First-principles data

Crystal  Space group  System  Theory  Result
PdTlF3  Pm-3m  -  TM  heat of formation -1.5 eV per atom
SnSrLi2S4  I-42m  -  DFT (r2SCAN)  dE_g/dP 3.9 meV/GPa; calculated band gap volume deformation potential -0.15 eV; calculated dE_g^dir/d ln V -0.15 eV; bulk modulus B 39.8 GPa
MnY2N3  Immm  -  DFT (r2SCAN)  G-modulus 117 GPa; modulus of elasticity in tension 286 GPa; Poisson's coefficient ν 0.23; calculated density 5.92 g/cm³; bulk modulus B 170 GPa; universal elastic anisotropy index 0.54
ZnIrScY  F-43m  -  DFT (r2SCAN)  yttrium 4d density of states at the Fermi energy per eV per yttrium atom 0.57; scandium 3d density of states at the Fermi energy per eV per scandium atom 0.54; iridium 5d density of states at the Fermi energy per eV per iridium atom 0.30; zinc 3d density of states at the Fermi energy per eV per zinc atom 0.013
PtN2H8O2Cl2  P21/m  -  r2SCAN+rVV10  E_above_hull 73 meV per atom; atomization energy per atom 3.56 eV per atom; calculated density 3.58 g/cm³; DFT+SOC formation energy -0.716 eV per atom
AgMnSc2C  P4/mmm  sheared by +1.5% between the [001] and [110] axes  DFT (PBEsol)  density of states N(E) averaged over approximately E_F ± 0.4 eV 0.732 states/eV per atom; maximum spin magnetic moment on a single atom 2.215 Bohr magnetons; energy relative to the unstrained structure 0.653 meV per atom; τ 0.892 GPa
GaV4C2As  P-6m2  -  DFT (r2SCAN)  interband contribution to ε_2 at 3 eV 14; interband contribution to ε_2 at 5 eV 14
SnMgK2Se4  I-42m  face: (1 0 1)  r2SCAN+rVV10  (101) surface energy (lowest-energy termination) 0.50 J m⁻²
KGe2Cl5  I4/mcm  -  r2SCAN+rVV10  average volume per atom 25 Å³/atom
PtZn2Ga  P63/mmc  -  DFT (r2SCAN)  plasma frequency ω_p 6.03 eV; root mean square (RMS) electron velocity on the Fermi surface 10.3 ×10⁵ m/s; product of resistivity and mean free path 14.5 ×10⁻¹⁶ Ω m²; minimum plasma energy ħω_p 4.11 eV; maximum plasma frequency 6.79 eV; best-axis ρλ 11.8 ×10⁻¹⁶ Ω m²
Pt3CoZr2Si4  P-4m2  -  DFT (r2SCAN)  4d orbital population per Zr atom (occupied states) 3.1; band center ε_4d − E_F of occupied Zr states -2.68 eV; 3d orbital population per Co atom (occupied states) 7.9; band center ε_3d − E_F of occupied Co states -2.27 eV; 5d orbital population per Pt atom (occupied states) 8.9; band center ε_5d − E_F of occupied Pt states -5.04 eV
V12FeAl3  Pmmm  -  r2SCAN + SOC  spin contribution to the magnetization 0.12 T